{"formula": "orthorhombic HfScPdAu3", "sg": "Imm2", "xc": "r2SCAN", "mean Hf–neighbor distance (10 nearest neighbors) [Å]": 2.872}